DFT results

- magnesium titanium carbide (MgTi2C) (R-3m): r2SCAN near-Fermi-level density of states (DOS, window half-width ≈ 0.2 eV) 0.523 states/eV per atom, average band velocity magnitude at E_F 2.932 10⁵ m/s
- barium gold arsenide (BaAuAs) (P6_3/mmc): r2SCAN + spin-orbit coupling (remark: The undoped crystal's own electrons and holes change the coefficient by 10 μV/K or more up to 10²⁰ per cm³ at 300 K, up to 10²⁰ at 600 K and up to 10²⁰ at 900 K, and the second set's often at heavier doping and lower temperature too. Those values, of which some even have their sign reversed, hang on the overlap, and on giving electrons and holes the same relaxation time. r2SCAN can close a real gap) S_undoped(300 K) 15 uV/K, S_undoped(900 K) -25 uV/K
- Sr2GeSe4 (P2_1): r2SCAN+rVV10 electron mass 2° off the c-axis 0.54 m0, b-axis electron effective mass 0.66 m0, m_e* at 2° from the (100) plane normal 8.8 m0
- rock-salt LaP (Fm-3m): r2SCAN E_form -1.82 eV per atom; vs expt.: formation enthalpy -72.2 kcal/mol (NaCl type)
- lithium cerium yttrium sulfide (Li3CeY2S6) (C2/m): r2SCAN electron mass 3° off the [10−1] direction 0.62 m0, electron effective mass perpendicular to that direction 0.61 m0
- Cs2HfBr5I (I4mm), under uniaxial strain of -2% in the [110] direction: PBEsol lowest optical phonon frequency at Γ (imaginary shown as negative) 18.69 cm^-1, one-third of the trace of the high-frequency dielectric tensor 3.681, zero-frequency electronic refractive index (directional average) 1.919
- Fe-Co-Pt compound Fe2Co5Pt5 (C2/m): r2SCAN zz component of the Fe electric-field-gradient tensor in its principal axis system 1.38 ×10²¹ V/m², Fe quadrupolar asymmetry parameter η_Q 0.43
- NaBS2O8 (P2/c), Cl on O's site, site 4g at 0.16 0.15 0.99, in the growth that favours it most: r2SCAN with HSE06 band edges (remark: further charges may be stable) charge-state +1 formation energy (E_F at the VB maximum) -0.76 eV, charge-state 0 formation energy (E_F at the VB maximum) 3.00 eV, charge-state -1 formation energy (E_F at the VB maximum) 6.76 eV
- amorphous Al0.72Si0.28O1.64: r2SCAN+rVV10 (remark: a learned potential made the glass) ρ 2.944 g/cm^3, Young's modulus of elasticity 129.259 GPa, ⟨CN_cation⟩ 4.429, average bond length 1.766 Å, formation energy -3.111 eV per atom
- full-Heusler Ru2TiGe, positive charge carriers (holes): r2SCAN + spin-orbit coupling (remark: The undoped crystal's own electrons and holes change the coefficient by 10 μV/K or more up to 10¹⁹ per cm³ at 300 K, up to 10¹⁹ at 600 K and up to 10²⁰ at 900 K, and the second set's often at heavier doping and lower temperature too. Those values hang on the gap, and on giving electrons and holes the same relaxation time. HSE06 gives these bands a gap of 0.69 eV) maximum S²σ/τ at 900 K for abs(S) ≥ 100 μV/K 24 ×10¹⁰ W/(m K² s)
- F-43m GaAs(110) on R-3m Ba3V2O8(01-12): r2SCAN+rVV10 separation work 0.868 J/m^2, shortest interatomic distance across the interface 2.02 Å, interface dipole barrier 2.06 eV
- amorphous Co79Hf13B8: r2SCAN (remark: a learned potential made the glass) ρ 10.046 g/cm^3, formation energy -0.035 eV per atom
- tantalum niobium nitride (TaNb2N3) (P6_3/mmc): r2SCAN a-axis lattice constant 2.963 Å, c-axis lattice parameter 16.78 Å, mass density 10.64 g/cm^3, mean distance to the closest neighbouring atom 2.205 Å
- Li-Pu-Bi compound LiPuBi (P6_3/mmc): r2SCAN Li magnetic moment 0.05 Bohr magnetons, Pu magnetic moment 5.53 Bohr magnetons, Bi magnetic moment -0.11 Bohr magnetons
- garnet-type calcium scandium germanate: r2SCAN Fröhlich α (electrons) 1.88, electron polaron binding energy 140 meV, polaron effective mass m*_p (electron) 0.68 m0, mean LO phonon frequency ω_LO 72 meV
- B1 silver(I) bromide (311) surface: r2SCAN γ_surf 0.22 J/m^2
- Ag on a BeTe(110) substrate: r2SCAN interfacial energy σ 0.777 J/m^2
- Zr-Pd-In compound Zr2Pd3In (P-3m1): r2SCAN interband imaginary permittivity ε″ at 0.5 eV 96, interband imaginary permittivity ε″ at 0.75 eV 61, interband imaginary permittivity ε″ at 1 eV 34, interband imaginary permittivity ε″ at 1.25 eV 20, interband imaginary permittivity ε″ at 1.5 eV 17, interband imaginary permittivity ε″ at 2 eV 12
- Na5LiO2Se (P4/mmm): r2SCAN convex hull distance ΔE_hull 46 meV per atom, E_coh 3.07 eV per atom, mass density 2.26 g/cm^3
- Mn-Co-Al compound MnCo4Al5 (P4/mmm): PBEsol+DMFT max. long-lived d moment (PM state) 1.994 Bohr magnetons, largest unscreened (instantaneous) d-shell local moment 2.594 Bohr magnetons
- chromium rhodium oxide (CrRhO4) (Cmmm): r2SCAN+U bulk elastic modulus 244 GPa
- Sc-V-Cu-Al compound ScVCu4Al2 (P4/mmm): r2SCAN AFM–PM transition temperature T_N 282 K, molecular-field ordering temperature 377 K, Weiss constant θ -407 K, spin-wave bandwidth 240 meV, maximum spin wave speed c_max 86 km s⁻¹
- Sc3SbTe2 (C2/c): r2SCAN+rVV10 Drude plasma frequency 3.76 eV, rms electron group velocity at E_F 4.84 ×10⁵ m/s, ρ_0 × λ 18.0 ×10⁻¹⁶ Ω m², smallest intraband plasma frequency 3.20 eV, largest principal plasma frequency 4.15 eV, resistivity scaling figure of merit ρλ for the best axis 15.1 ×10⁻¹⁶ Ω m²
- Ce4O3Cl4 (Pmm2): r2SCAN+U electron band mass 2.90 m0
- Cs4Hf2OF12 (P1): r2SCAN+rVV10 volume per atom 18.6 Å^3/atom
- Sc-Ru-Al compound Sc6RuAl3 (P2_1/m): r2SCAN occupation n_3d per Sc atom 1.9, centre of gravity of the occupied Sc 3d states with respect to the Fermi energy -1.53 eV, occupation n_4d per Ru atom 7.5, centre of gravity of the occupied Ru 4d states with respect to the Fermi energy -2.19 eV, occupation n_3p per Al atom 2.6, centre of gravity of the occupied Al 3p states with respect to the Fermi energy -2.24 eV
- Mg-Y-Pd-Cu compound MgYPdCu (F-43m): SevenNet-l3i5 (machine-learned potential) E_form -0.52 eV per atom
- vanadium nickel germanide (VNiGe) (P6_3mc), Cr incorporated on the vanadium sublattice, 1-in-12 replacement: PBEsol+DMFT max. long-lived d moment (PM state) 2.688 Bohr magnetons, largest unscreened (instantaneous) d-shell local moment 3.139 Bohr magnetons
- platinum germanide (Pt7Ge) (Fm-3m): r2SCAN volume per atom 15.3 Å^3/atom
- P6_3/mmc V2AlC(0001)/F-43m GaN(110) junction: r2SCAN+rVV10 shortest interatomic distance across the interface 2.03 Å, interface dipole barrier 0.681 eV
- Cu-Zn-Al compound Cu3ZnAl2 (Immm): PBEsol a-axis lattice constant 4.128 Å, unit-cell edge length b 5.971 Å, c-axis lattice parameter 12.38 Å, mass density 6.746 g/cm^3, mean distance to the closest neighbouring atom 2.541 Å, minimum nearest-neighbour distance for Cu 2.538 Å
- W3Mn2C (P4132), double counting: fixed, bands: r2scan, kelvin: 600: r2SCAN+DMFT at 600 K with a fixed double counting relative DMFT spectral weight of the magnetic ions at the poorer gap edge (taken as 0 for no gap or a gap set by a wide band) 0.00 %